r²SCAN+rVV10 run on C10H24AlNO [P-1] finished: electron effective mass m_e* at 20° to [11̄1] = 1.0 m_0, electron effective mass m_e* at 22° to [11̄1̄] = 1.6 m_0, electron effective mass m_e* at 9° to [110] = 6.0 m_0
r2SCAN run on nickel monosilicide [Pmmn], dilute B substituting for Si (B_Si) finished: solution energy referenced to the solute chemical potential at saturation = 1.12 eV, volume change of the host lattice = -6.2 Å³ per solute atom
r²SCAN+rVV10 run on Y₄SbTe₂S [P2/m] finished: formation enthalpy = -1.7 eV atom⁻¹
r²SCAN+rVV10 run on Rb₂NaRuBr₆ [C2/m] (remark: the magnetic order is undecided) finished: largest site-resolved magnetic moment = 0.79 μ_B, saturation magnetization = 0.00 T, lowest energy among non-FM spin configurations, referenced to FM = 0.0 meV per magnetic atom
r2SCAN run on NiZr₂S₄ [Cm], at 300 K finished: κ_ph = 10 W/m·K, isotopically pure κ_ph = 10 W/m·K, lattice thermal conductivity κ_L for 100 nm grains = 4.9 W/m·K, lattice heat diffusivity = 5.2 mm²/s, isochoric volumetric heat capacity = 1.92 MJ/(m³ K), C_v-weighted anharmonic phonon linewidth as % of frequency = 1.3
PBEsol run on Rh4Pd, (001) film, about 14 Å thick ({110} on the underlying cubic axes), with Co for the outermost Rh finished: magnetization M = 0.5 μ_B/atom
r²SCAN+U run on Na₂CuCrF₇ [Pnma] finished: formation energy relative to the convex hull = 8 meV atom⁻¹, density ρ = 3.58 g/cm³
PBEsol run on rhombohedral aluminum carbide finished: frequency of the lowest Γ-point optical mode (negative values denote imaginary frequencies) = 167.7 1/cm, directionally averaged lattice thermal conductivity κ_L at 300 K = 25.99 W/m·K, lattice thermal conductivity perpendicular to the c axis at 300 K = 26.98 W/m·K, c-axis lattice thermal conductivity at 300 K = 24.02 W/m·K, average κ_L at 300 K (isotopically pure) = 26.04 W/m·K